First-principles data

Task: estimate the PBE+D3(BJ) result for AlIn3N4 [Imm2].
Answer: unit cell volume 225.7 Å³ and number of atoms in the cell 16

Task: estimate the r²SCAN+rVV10 result for Sr6Bi2AsN [Fm-3m].
Answer: unit cell volume (40 atoms) 1326 Å³

Task: estimate the rVV10 result for InBNSb [Cm].
Answer: unit cell volume 300.3 Å³ and number of atoms in the cell 16

Task: estimate the HSE06+D3 result for SiSTe [P21/c].
Answer: unit cell volume 365.3 Å³, number of formula units Z 4 and volume per atom 30.44 Å³